Computed values

We ran optB88-vdW on AlSb (aluminum antimonide) (F-43m) and found that its elastic constant C33 is 77.0 GPa, its elastic constant C44 is 37.7 GPa and its elastic constant C66 is 37.7 GPa. In the lab, it shows a C44 of 41.5 GPa (single crystal, 298 K, adiabatic).
We ran HSE06 hybrid DFT on AlGeO3 (P-31m) and found that its calculated band gap is 5.04 eV.
We ran PBE0 on NaCl-type MgSe and found that its calculated band gap is 3.32 eV. Experiment gives MgSe (zinc blende, F-43m) a band gap of 4.05 eV (300 K).
We ran r2SCAN+rVV10 on H₁₄NaO₂₄P₈Sc₃ (P-1) and found that its shear modulus is 21 GPa and its Young's modulus is 52 GPa.
We ran r2SCAN meta-GGA on Rh₃Sb₂Te₂ (P2₁/c) and found that its states at the Fermi level is 0.41 per eV per atom.
When the Sr-Mg-Rh compound Sr₂MgRh₂ (P4/mbm) is calculated with r2SCAN meta-GGA, the field gradient Vzz (Sr) is -8.92 ×10²¹ V/m², the field gradient's asymmetry (Sr) is 0.12, the quadrupole coupling size (Sr) is 65.8 MHz, the highest NQR line (Sr) is 11.0 MHz, the field gradient Vzz (Mg) is 2.63 ×10²¹ V/m² and the field gradient's asymmetry (Mg) is 0.00.
When RbInMo₂O₈ (rubidium indium molybdenum oxide) (Pnma) is calculated with r2SCAN meta-GGA, the formation energy is -2.15 eV per atom.
When the 237Np Mössbauer effect in BaPdNp₂S₄ (barium palladium neptunium sulfide) (Cmcm) is calculated with r2SCAN meta-GGA, the isomer shift against NpAl2 (Np) is 26 mm/s.
When the Moᵢ[0] defect in IMo₃Se₃ (R-3) (periodic cell with 28 atoms) is calculated with optB88-vdW (remark: doubtful: the average over energy may be far from the value at the Fermi level itself, and can even change the other way), the density of states within about 0.4 eV of the Fermi level is 0.366 states/eV per atom.
We ran r2SCAN meta-GGA on the (11-20) surface of Ba3CaRuO6 (R-3c) (ending in 2 Ba over 2 O) (remark: The ionisation energy lies outside the usual range, so it may be wrong) and found that its surface energy is 0.79 J/m².
When the Wᵢ defect in C (Fd-3m) (in the growth regime where the defect forms most readily) is calculated with r2SCAN with HSE06 band edges, the formation energy with Fermi level in mid gap is 23.03 eV.
When the Co-Rh-Ni-Al compound Co₂RhNi₂Al₅ (Amm2) is calculated with DFT (PBEsol), the formation energy is -0.72 eV per atom.
We ran r2SCAN+DMFT at 600 K, paramagnetic on Mg₂VO₃ (magnesium vanadium oxide) (Cm) (double counting: following, kelvin: 600) and found that its paramagnet's gap by DMFT is 3.5 eV, its paramagnet's largest lasting local moment along one axis by DMFT is 2.90 μB and its largest instantaneous local moment along one axis by DMFT is 2.97 μB.
We ran r2SCAN+rVV10 on BaNb₄O₆(001) grown on Pb₂ZrTiO₆(110) [perovskite (100)] and found that its shortest distance across is 1.95 Å and its interface dipole is -2.24 eV.
When AgFeO₂ (silver iron oxide) (I-42d) is calculated with HSE06 hybrid DFT, the lowest optical phonon at the zone centre (negative if imaginary) is 50.27 cm⁻¹.
We ran r2SCAN+rVV10 on LiAg₂Br₃ (lithium silver bromide) (Cc) and found that its mean electron effective mass is 0.33 electron masses.
When the (10-10) facet of Fe-Co-Pt compound Fe₃Co₂Pt (P-3m1) (7.0 Å slab) is calculated with HSE06 hybrid DFT (remark: doubtful: it includes the strain energy of another functional's geometry), the surface energy is 2.23 J/m².
We ran DFT (PBEsol) on the Ti-Au-In compound Ti₃AuIn₂ (P4/mmm) ((001) plane strained biaxially by -3%) and found that its calculated band gap is 0.00 eV.
When AuNpN (P4/nmm) is calculated with r2SCAN meta-GGA, the electrons per atom (filled shells, Au 5d) is 9.7, the band centre from the Fermi level (filled shells, Au 5d) is -4.02 eV, the electrons per atom (filled shells, Np 6d) is 1.9, the band centre from the Fermi level (filled shells, Np 6d) is -3.79 eV, the electrons per atom (filled shells, Np 5f) is 3.9 and the band centre from the Fermi level (filled shells, Np 5f) is -1.18 eV.
We ran HSE06 hybrid DFT on the Cl_Se defect in antifluorite Na₂Se and found that its transition level above valence band (+1/0) is 2.96 eV and its transition level below conduction band (+1/0) is 0.09 eV.
We ran r2SCAN meta-GGA on Y₂InN (yttrium indium nitride) (P6₃/mmc) and found that its bulk modulus is 90 GPa.
When AsHTh (P6₃/mmc) (bands: hse06, direction: fastest, kelvin: 300, field: 100, length: 50) is calculated with ensemble Monte Carlo (on r2SCAN's valleys corrected by HSE06), the maximum drift velocity of electrons is 2.30 10⁷ cm/s, the field at which electrons reach 90% of their maximum velocity is 35 kV/cm, the field at the electrons' peak velocity is 50 kV/cm, the fall of the electrons' velocity between the field of its maximum and twice that field is 30 %, the drift velocity of electrons at 100 kV/cm is 1.61 10⁷ cm/s and the mean energy of electrons at 100 kV/cm is 0.680 eV.
When p-type carriers in InNbO₄ (indium niobium oxide) (Pnc2) is calculated with HSE06 with spin–orbit coupling, the Seebeck coefficient at 300 K (doping 1e+18 per cm³) is 669 μV/K, the Seebeck coefficient at 300 K (doping 1e+19 per cm³) is 471 μV/K, the Seebeck coefficient at 300 K (doping 1e+20 per cm³) is 276 μV/K and the Seebeck coefficient at 300 K (doping 1e+21 per cm³) is 104 μV/K.
We ran LAK on the Cr-Pd-Ga compound Cr₆PdGa (Pm-3) (remark: doubtful: it includes the strain energy of another functional's geometry) and found that its formation energy is 0.62 eV per atom.
We ran r2SCAN meta-GGA on W₃Mn₃C (tungsten manganese carbide) (Fd-3m) and found that its vibrational free energy (50 K) is 46 meV/atom, its vibrational free energy (100 K) is 44 meV/atom, its vibrational free energy (200 K) is 29 meV/atom, its vibrational free energy (298 K) is 5 meV/atom, its vibrational free energy (600 K) is -108 meV/atom and its vibrational free energy (1000 K) is -316 meV/atom.
When Sc2CrPt9 (P4/mmm) is calculated with PET-OMat-S (machine-learned potential), the elastic constant C44 is 110.7 GPa, the Poisson's ratio (Hill average) is 0.305, the longitudinal speed of sound in a polycrystal is 4.301 km/s, the transverse speed of sound in a polycrystal is 2.278 km/s and the elastic Debye temperature is 302.8 K.
When Ag₂CeN₂ (silver cerium nitride) (P-3m1) ((0001) plane strained biaxially by +1.2%) is calculated with r2SCAN meta-GGA, the lattice constant a is 3.674 Å, the lattice constant c is 6.506 Å, the density is 8.381 g/cm³, the mean distance to the nearest neighbour is 2.425 Å, the shortest distance from N to its first shell of neighbours is 2.413 Å and the longest distance from N to its first shell of neighbours is 2.442 Å.
When the Al_Ga–Al_Ga center in beta-Ga₂O₃ (C2/m) is calculated with HSE06 hybrid DFT, the binding energy (positive if they attract) (Fermi level at the host's own trapped hole's level) is 0.00 eV, the binding energy (positive if they attract) (Fermi level at mid-gap) is 0.00 eV, the binding energy (positive if they attract) (Fermi level at the conduction band's bottom) is 0.00 eV and the binding energy (positive if they attract) (between neutral defects) is 0.00 eV.
When the Ba-Pt-In compound BaPt₄In₄ (P4₂/nmc) is calculated with r2SCAN meta-GGA, the reflectance (450 nm) is 51 %, the reflectance (550 nm) is 60 %, the reflectance (633 nm) is 63 % and the reflectance (650 nm) is 63 %.
We ran r2SCAN meta-GGA on PoY (Fm-3m) and found that its density of states within about 0.2 eV of the Fermi level is 0.671 states/eV per atom and its mean Fermi velocity is 6.998 10⁵ m/s.
We ran r2SCAN with spin–orbit coupling on holes in Li3(TeO3)(OH) (P21/m) and found that its Seebeck coefficient at 600 K (doping 1e+18 per cm³) is 742 μV/K, its Seebeck coefficient at 600 K (doping 1e+19 per cm³) is 544 μV/K, its Seebeck coefficient at 600 K (doping 1e+20 per cm³) is 347 μV/K and its Seebeck coefficient at 600 K (doping 1e+21 per cm³) is 161 μV/K.
When AsLaO₂Ti (Cmcm) is calculated with r2SCAN meta-GGA, the elastic constant (C11) is 201 GPa, the elastic constant (C12) is 81.3 GPa, the elastic constant (C13) is 104 GPa, the elastic constant (C22) is 270 GPa, the elastic constant (C23) is 74.2 GPa and the elastic constant (C33) is 203 GPa.